{"compound": "Al2Te3", "space_group": "Cc", "method": "r²SCAN", "unit-cell volume [Å³]": 650.6, "number of formula units Z": 4}
{"compound": "In8P7Sb", "space_group": "P-4m2", "method": "GFN1-xTB (tight binding)", "cell volume V [Å³]": 438.0, "number of formula units Z": 1, "volume per atom [Å³]": 27.37}
{"compound": "Zr4Tl2C3", "space_group": "R-3m", "method": "r²SCAN", "unit cell volume (hexagonal axes) [Å³]": 455.0, "number of formula units Z": 3}
{"compound": "MnFe", "space_group": "P-6m2", "method": "PBEsol", "unit cell volume [Å³]": 20.06, "number of formula units Z": 1, "volume per atom [Å³]": 10.03}
{"compound": "Li2CuHgF6", "space_group": "P21/c", "method": "r²SCAN", "volume of the conventional unit cell (Z = 2) [Å³]": 230.4}
{"compound": "MgHgPb2P4", "space_group": "I-4", "method": "PET-OMAD-S+D3(BJ) (machine-learned potential)", "unit-cell volume [Å³]": 406.5, "number of formula units Z": 2}
{"compound": "BaCa2ZnF8", "space_group": "P-1", "method": "r²SCAN", "volume of the unit cell [Å³]": 178.6, "number of formula units Z": 1}
{"compound": "Ti5NbC5", "space_group": "Cm", "method": "r²SCAN", "unit cell volume [Å³]": 248.8, "number of atoms in the cell": 22}
{"compound": "scheelite-type SrMoO4", "space_group": "I41/a", "method": "PET-OMat-S (machine-learned potential)", "volume of the conventional unit cell [Å³]": 363.6, "number of formula units Z": 4}
{"compound": "In4NSb3", "space_group": "P-4m2", "method": "PBEsol", "unit-cell volume (8 atoms) [Å³]": 229.3}
{"compound": "ZnCd2S2Se", "space_group": "P1", "method": "PBEsol", "unit-cell volume [Å³]": 252.2, "number of atoms in the cell": 12}
{"compound": "Sc3As4", "space_group": "I-43d", "method": "PBEsol", "cell volume V (28 atoms) [Å³]": 526.2}
{"compound": "MgSnCoF6", "space_group": "P312", "method": "r²SCAN", "conventional cell volume (9 atoms) [Å³]": 124.4}
{"compound": "WPt3Zn2", "space_group": "P4/mmm", "method": "PBEsol", "unit cell volume (6 atoms) [Å³]": 86.31, "volume per atom [Å³]": 14.38}
{"compound": "Rh5Ge2As", "space_group": "Pbam", "method": "r²SCAN", "unit cell volume [Å³]": 230.7, "number of atoms in the cell": 16}
{"compound": "double perovskite Ca3WO6", "method": "HSE06", "conventional cell volume (Z = 2) [Å³]": 257.1, "volume per atom [Å³]": 12.86}
{"compound": "NaIn2SbO6", "space_group": "R3", "method": "r²SCAN", "cell volume V (hexagonal axes, 30 atoms) [Å³]": 378.9}
{"compound": "ordered AgGaTe0.5Se1.5", "space_group": "C2", "method": "PBEsol", "unit cell volume [Å³]": 409.6, "number of atoms in the cell": 16}
{"compound": "zinc-blende InSb", "space_group": "F-43m", "method": "PBE", "volume of the unit cell (Z = 4) [Å³]": 292.9}
{"compound": "CaCd2As2", "space_group": "P-3m1", "method": "CHGNet 0.3.0 (machine-learned potential)", "volume of the unit cell (5 atoms) [Å³]": 124.6}
{"compound": "SnCl3Br", "space_group": "Pmn21", "method": "PET-MAD-S 1.6+D3(BJ) (machine-learned potential)", "conventional cell volume [Å³]": 326.3, "number of formula units Z": 2}
{"compound": "MgSc2SiO6", "space_group": "P-6m2", "method": "HSE06", "unit cell volume [Å³]": 107.1, "number of formula units Z": 1}
{"compound": "Li3V6O16", "space_group": "Pm", "method": "PBE+U", "volume of the conventional unit cell (25 atoms) [Å³]": 289.8}
{"compound": "Na6LiScAl2Sn2O12", "space_group": "C2/m", "method": "r²SCAN", "unit cell volume [Å³]": 517.0, "number of formula units Z": 2, "volume per atom [Å³]": 10.77}
{"compound": "SrCeN2", "space_group": "R-3m", "method": "r²SCAN", "volume of the conventional unit cell (hexagonal axes, 12 atoms) [Å³]": 205.7}
{"compound": "PbIr2S4", "space_group": "Fd-3m", "method": "r²SCAN", "cell volume (56 atoms) [Å³]": 1187}
{"compound": "hexagonal TiB2", "method": "r²SCAN", "volume of the conventional unit cell [Å³]": 25.53, "number of atoms in the cell": 3}
{"compound": "LiAgGa2S4", "space_group": "I-4", "method": "r²SCAN+SOC", "conventional cell volume [Å³]": 332.2, "number of atoms in the cell": 16}
{"compound": "Ta3WB4", "space_group": "Pm", "method": "r²SCAN", "cell volume V (8 atoms) [Å³]": 87.92}
{"compound": "Ca5Ge2Bi", "space_group": "I4/mcm", "method": "r²SCAN", "unit cell volume (Z = 4) [Å³]": 918.4}
{"compound": "TlAlF4", "space_group": "P4/mmm", "method": "r²SCAN+rVV10", "cell volume V [Å³]": 82.44, "number of formula units Z": 1}
{"compound": "CdMg4Se4Te", "space_group": "Imm2", "method": "PET-OMat-S (machine-learned potential)", "conventional cell volume [Å³]": 576.4, "number of formula units Z": 2, "volume per atom [Å³]": 28.82}